DFT results

When Pb3TiO5 [P21] is calculated with r2SCAN+rVV10, the computed Eg is 2.95 eV. When holes in SrAg2Te2 [P-3m1] is calculated with r2SCAN with spin–orbit coupling, the maximum PF/τ at 300 K with a Seebeck coefficient of at least 100 μV/K in magnitude is 5.3 ×10¹⁰ W/(m K² s). We ran DFT (r2SCAN) on BaY2WTe6 [P21/m] and found that its E_f is -1.27 eV per atom. When NdZnTl [P63/mmc] is calculated with DFT (r2SCAN), the Tl 6p electron count per atom (filled states) is 2.8 and the centroid of the occupied Tl 6p PDOS (EF = 0) is -1.87 eV. When Li2CePuCl8 [P2/m] is calculated with r2SCAN+U, the computed minimum direct band gap is 1.08 eV and the computed band gap with SOC is 0.89 eV. We ran DFT (r2SCAN) on Mg4Cu2In3 [C2/m] and found that its real part of the dielectric function at 633 nm is -17 and its imaginary dielectric function ε2(633 nm) is 29. We ran hybrid DFT (HSE06) on a (110)-oriented thorium germanate surface [I41/a] (top layer 2 O, then ThGe, from the bulk band edges) and found that its surface ionization potential is 7.98 eV. When Pt9CuIn2 [P4/mmm] is calculated with DFT (r2SCAN), the E_f is -0.31 eV per atom. When MnNiSe3S [Cm] is calculated with PBEsol+DMFT, the largest paramagnetic-state d-shell local moment at long times is 2.867 Bohr magnetons and the largest instantaneous d-shell magnetic moment is 3.163 Bohr magnetons. When CoRh6Ga5 [Immm] is calculated with DFT (r2SCAN), the Ga 4p electron count per atom (filled states) is 2.1 and the centroid of the occupied Ga 4p PDOS (EF = 0) is -4.62 eV. We ran DFT-PBEsol on a (11-20)-oriented HfZr2Rh3 surface [P-3m1] and found that its surface formation energy is 1.62 J/m^2. When Ba2SiSe3S [P21] is calculated with diffusion Monte Carlo on cohesion (with LDA's fixed nodes), the DMC cohesive energy is 4.57 eV per atom.